## tetragonal NaCoNiAs<sub>2</sub> (I-4m2)
r2SCAN results
magnetization M: 0.0 μB per atom

## orthorhombic Pd<sub>9</sub>Al (Cmmm)
PBE results
magnetization M: 0.0 μB per atom

## AgHgNO3 (Cm)
HSE06+D3 results
magnetization M: 0.0 μB per atom

## tetragonal CoFe<sub>2</sub>ReN<sub>4</sub> (I-42m)
r2SCAN results
magnetization M: 1.2 μB per atom

## hexagonal MgBC (P6<sub>3</sub>/mmc)
r2SCAN results
magnetization M: 0.0 μB per atom

## PbSnAsS (P4/nmm)
r2SCAN results
magnetization M: 0.0 μB per atom

## trigonal Na<sub>2</sub>SrS<sub>2</sub> (P-3m1)
r2SCAN+rVV10 results
magnetization M: 0.0 μB per atom

## ZrNi2Pt (I4/mmm)
r2SCAN results
magnetization M: 0.0 μB per atom

## NaMg2TcN4 (Pmn21)
r2SCAN results
magnetization M: 0.0 μB per atom

## LaAlGeSe4 (Ama2)
r2SCAN results
magnetization M: 0.0 μB per atom

## orthorhombic disilver sulfide (Cmcm)
r2SCAN+rVV10 results
magnetization M: 0.0 μB per atom

## hexagonal CsK<sub>2</sub>Cd<sub>3</sub>As<sub>3</sub> (P6<sub>3</sub>/mcm)
r2SCAN+rVV10 results
magnetization M: 0.0 μB per atom

## tetragonal Na<sub>2</sub>InAlS<sub>4</sub> (I-4)
r2SCAN+rVV10 results
magnetization M: 0.0 μB per atom

## triclinic NaMn<sub>3</sub>O<sub>6</sub> (P1)
PBE results
magnetization M: 0.5 μB per atom

## orthorhombic Rb<sub>2</sub>PdTe<sub>2</sub> (Immm)
r2SCAN results
magnetization M: 0.0 μB per atom

## rhombohedral CsGa<sub>27</sub>Ge<sub>25</sub>Te<sub>26</sub> (R3)
r2SCAN+rVV10 results
magnetization M: 0.0 μB per atom